Simulation summary

Q: What does DFT (PBEsol) give for hexagonal Li2AgP in P63/mmc?
A: The unit cell volume (Z = 2) is 123.4 Å³.

Q: What does r²SCAN+rVV10 give for orthorhombic TbMgRhIn3 in Pmma?
A: The conventional cell volume (12 atoms) is 256.2 Å³ and the volume per atom is 21.35 Å³.

Q: What does r2SCAN meta-GGA give for hexagonal Zr3Ti2Si3 in P63/mcm?
A: The unit cell volume is 280.3 Å³ and the number of atoms in the cell is 16.

Task: estimate the r²SCAN+rVV10 result for trigonal Zn3AsTe2 in P-3m1.
Answer: unit cell volume (12 atoms) 314.4 Å³

Task: estimate the r²SCAN+rVV10 result for monoclinic Sn2SF2 in C2/m.
Answer: unit-cell volume (Z = 4) 403.0 Å³

Q: What does revPBE give for orthorhombic europium manganite?
A: The volume of the unit cell is 233.2 Å³ and the number of formula units Z is 4.

Q: What does GAM give for wurtzite gallium nitride?
A: The unit cell volume is 48.48 Å³, the number of formula units Z is 2 and the volume per atom is 12.12 Å³.

Q: What does SevenNet-l3i5 (machine-learned potential) give for trigonal tellurium in P3221?
A: The unit cell volume (3 atoms) is 106.0 Å³ and the volume per atom is 35.35 Å³.

Q: What does r²SCAN+SOC give for hexagonal Cs4Na2PAs in P-6m2?
A: The unit cell volume (8 atoms) is 318.7 Å³.

Task: estimate the r²SCAN+rVV10 result for orthorhombic Cs2TlBiAs2 in Cmcm.
Answer: cell volume V 831.1 Å³ and number of formula units Z 4

Task: estimate the r2SCAN meta-GGA result for bcc chromium.
Answer: cell volume V 22.39 Å³ and number of atoms in the cell 2

Q: What does DFT (PBE) give for cubic Rb (rubidium) in Im-3m?
A: The unit cell volume is 148.5 Å³, the number of atoms in the cell is 2 and the volume per atom is 74.24 Å³.

Q: What does r²SCAN+rVV10 give for monoclinic Ga2S3 (gallium(III) sulfide) in C2/m?
A: The unit cell volume (20 atoms) is 449.6 Å³.

Task: estimate the DFT-LDA result for BeTiIrAl in F-43m.
Answer: unit-cell volume 205.0 Å³ and number of atoms in the cell 16

Task: estimate the PET-OMAD-S (machine-learned potential) result for hexagonal ZrCo3B2 in P6/mmm.
Answer: cell volume 60.08 Å³, number of atoms in the cell 6 and volume per atom 10.01 Å³

Task: estimate the EAM (force field) result for rhombohedral CoAl3 in R-3m (remark: doubtful: it relaxed to a cell whose proportions differ from the given one's by over 8%).
Answer: volume of the conventional unit cell (hexagonal axes, 12 atoms) 181.9 Å³ and volume per atom 15.16 Å³